1. AgLa6Te8 (space group R-3, No. 148): r2SCAN+rVV10 centroid of the occupied Te 5s PDOS (E_F = 0) -11.85 eV, number of electrons in occupied 5p states per Te atom 4.5, centroid of the occupied Te 5p PDOS (E_F = 0) -3.49 eV
2. OsPbAg2Cl8 (space group P2/m, No. 10): r2SCAN+rVV10 centroid of the occupied Os 5d PDOS (E_F = 0) -3.44 eV, number of electrons in occupied 3p states per Cl atom 5.4, centroid of the occupied Cl 3p PDOS (E_F = 0) -3.60 eV
3. SnAuSe2 (space group R-3m, No. 166): DFT-r2SCAN centroid of the occupied Se 4p PDOS (E_F = 0) -3.64 eV
4. LaSbSe (space group Imm2, No. 44): r2SCAN+rVV10 centroid of the occupied Sb 5p PDOS (E_F = 0) -2.65 eV, number of electrons in occupied 4p states per Se atom 4.6, centroid of the occupied Se 4p PDOS (E_F = 0) -2.76 eV
5. ScY4Te5 (space group I4/mmm, No. 139): r2SCAN+rVV10 centroid of the occupied Te 5p PDOS (E_F = 0) -4.43 eV
6. ZrInBi (space group P4/nmm): r2SCAN+rVV10 centroid of the occupied Bi 6s PDOS (E_F = 0) -11.05 eV, number of electrons in occupied 6p states per Bi atom 3.4, centroid of the occupied Bi 6p PDOS (E_F = 0) -2.71 eV
7. SnTi4S8 (space group R-3m, No. 166): DFT-r2SCAN centroid of the occupied S 3p PDOS (E_F = 0) -3.84 eV
8. Ag4GeSb3Te8 (space group R-3m, No. 166): r2SCAN+rVV10 centroid of the occupied Sb 5s PDOS (E_F = 0) -9.16 eV, number of electrons in occupied 5p states per Sb atom 2.8, number of electrons in occupied 5s states per Te atom 1.9, centroid of the occupied Te 5s PDOS (E_F = 0) -11.47 eV, number of electrons in occupied 5p states per Te atom 4.4, centroid of the occupied Te 5p PDOS (E_F = 0) -3.07 eV
9. CdSnSb2 (space group I-42d): r2SCAN+rVV10 centroid of the occupied Sb 5s PDOS (E_F = 0) -9.44 eV, number of electrons in occupied 5p states per Sb atom 3.8, centroid of the occupied Sb 5p PDOS (E_F = 0) -2.56 eV
10. HfNiBaS3 (space group P2_1/m, No. 11): DFT-r2SCAN centroid of the occupied S 3p PDOS (E_F = 0) -4.72 eV
11. Mo6SbS8 (space group R-3, No. 148): DFT-r2SCAN centroid of the occupied S 3p PDOS (E_F = 0) -3.88 eV
12. Au2BaSiTe4 (space group I-42m, No. 121): r2SCAN+rVV10 centroid of the occupied Te 5s PDOS (E_F = 0) -11.97 eV, number of electrons in occupied 5p states per Te atom 4.6, centroid of the occupied Te 5p PDOS (E_F = 0) -3.56 eV